{"formula": "Sn₂Li₅Na", "sg": "R3̄m, rhombohedral", "xc": "r2SCAN, from the optical spectrum", "plasma energy of the free electrons [eV]": 5.20}
{"formula": "Cu3MgS8", "sg": "R-3", "xc": "r2SCAN, from the optical spectrum", "plasma energy of the free electrons [eV]": 3.23}
{"formula": "AlMgGe", "sg": "P4/nmm, tetragonal", "xc": "r2SCAN, from the optical spectrum", "plasma energy of the free electrons [eV]": 6.96}
{"formula": "RhRuMg₂", "sg": "Fm3̄m, cubic", "case": "wavelength: 633, thickness: 10", "xc": "PBEsol, from the optical spectrum", "plasma energy of the free electrons [eV]": 6.65}
{"formula": "Na3RhSi", "sg": "P-6m2", "xc": "r2SCAN, from the optical spectrum", "plasma energy of the free electrons [eV]": 5.15}
{"formula": "Bi₄Rb₅", "sg": "C2/m, monoclinic", "xc": "r2SCAN+rVV10, from the optical spectrum", "plasma energy of the free electrons [eV]": 1.07}
{"formula": "Ta₂SiTe₂", "sg": "R3m, rhombohedral", "case": "wavelength: 633, thickness: 10", "xc": "PBEsol, from the optical spectrum", "plasma energy of the free electrons [eV]": 2.26}
{"formula": "CuCaI", "sg": "P3̄m1, trigonal", "xc": "r2SCAN+rVV10, from the optical spectrum", "plasma energy of the free electrons [eV]": 2.99}
{"formula": "InMgLi", "sg": "I4mm, tetragonal", "xc": "r2SCAN, from the optical spectrum", "plasma energy of the free electrons [eV]": 6.44}
{"formula": "Pd₂LiNa", "sg": "P6̄m2, hexagonal", "case": "wavelength: 633, thickness: 10", "xc": "r2SCAN, from the optical spectrum", "plasma energy of the free electrons [eV]": 6.03}
{"formula": "GaPt₂Sr", "sg": "R3̄m, rhombohedral", "case": "wavelength: 800, thickness: 10", "xc": "PBEsol, from the optical spectrum", "plasma energy of the free electrons [eV]": 5.42}
{"formula": "IrGaSi", "sg": "F-43m", "case": "wavelength: 532, thickness: 10", "xc": "PBE, from the optical spectrum", "plasma energy of the free electrons [eV]": 7.37}
{"formula": "Nb₃KS₆", "sg": "P6₃22, hexagonal", "case": "wavelength: 555, thickness: 200", "xc": "r2SCAN, from the optical spectrum", "plasma energy of the free electrons [eV]": 2.26}
{"formula": "SrZn", "sg": "P63/mmc", "xc": "r2SCAN, from the optical spectrum", "plasma energy of the free electrons [eV]": 3.00}
{"formula": "Cr₂ThB₆", "sg": "Immm, orthorhombic", "xc": "r2SCAN, from the optical spectrum", "plasma energy of the free electrons [eV]": 3.45}
{"formula": "AlMo₂ScC₂", "sg": "P6₃/mmc, hexagonal", "xc": "r2SCAN, from the optical spectrum", "plasma energy of the free electrons [eV]": 2.83}
{"formula": "PdAsSe", "sg": "P213", "xc": "r2SCAN+rVV10, from the optical spectrum", "plasma energy of the free electrons [eV]": 3.59}
{"formula": "Al₆Au₂Pt", "sg": "P3̄m1, trigonal", "xc": "r2SCAN, from the optical spectrum", "plasma energy of the free electrons [eV]": 7.39}
{"formula": "NbAuHg₂F₆", "sg": "P3̄1m, trigonal", "xc": "r2SCAN, from the optical spectrum", "plasma energy of the free electrons [eV]": 5.25}
{"formula": "AgLi₄I", "sg": "R3̄m, rhombohedral", "xc": "r2SCAN+rVV10, from the optical spectrum", "plasma energy of the free electrons [eV]": 3.34}
{"formula": "RhSr₂K", "sg": "P3̄m1, trigonal", "xc": "r2SCAN, from the optical spectrum", "plasma energy of the free electrons [eV]": 3.01}
{"formula": "Ge₂SbTe₂", "sg": "I4/mmm, tetragonal", "xc": "r2SCAN, from the optical spectrum", "plasma energy of the free electrons [eV]": 1.79}
{"formula": "Pd₂Li₂Sb", "sg": "R3̄m, rhombohedral", "case": "wavelength: 633, thickness: 10", "xc": "PBE, from the optical spectrum", "plasma energy of the free electrons [eV]": 5.49}
{"formula": "W₅SiB₂", "sg": "I4/mcm, tetragonal", "xc": "r2SCAN, from the optical spectrum", "plasma energy of the free electrons [eV]": 5.19}
{"formula": "Al₂Cu₂Ac", "sg": "I4/mmm, tetragonal", "xc": "r2SCAN, from the optical spectrum", "plasma energy of the free electrons [eV]": 5.26}
{"formula": "YTe5", "sg": "P4/nmm", "case": "wavelength: 633, thickness: 10", "xc": "PBE, from the optical spectrum", "plasma energy of the free electrons [eV]": 6.65}
{"formula": "ScIr7", "sg": "Fm-3m", "xc": "r2SCAN, from the optical spectrum", "plasma energy of the free electrons [eV]": 7.38}
{"formula": "LuSbTe", "sg": "P4/nmm, tetragonal", "xc": "r2SCAN+rVV10, from the optical spectrum", "plasma energy of the free electrons [eV]": 4.45}
{"formula": "GaZnPt", "sg": "F4̄3m, cubic", "case": "wavelength: 532, thickness: 10", "xc": "PBE, from the optical spectrum", "plasma energy of the free electrons [eV]": 7.84}
{"formula": "Cu₄BaAs₂", "sg": "Cmmm, orthorhombic", "xc": "r2SCAN+rVV10, from the optical spectrum", "plasma energy of the free electrons [eV]": 4.43}
{"formula": "Li2Hg", "sg": "P6/mmm", "xc": "r2SCAN, from the optical spectrum", "plasma energy of the free electrons [eV]": 7.14}
{"formula": "AlAu₂Mg₂", "sg": "I4mm, tetragonal", "xc": "r2SCAN, from the optical spectrum", "plasma energy of the free electrons [eV]": 6.91}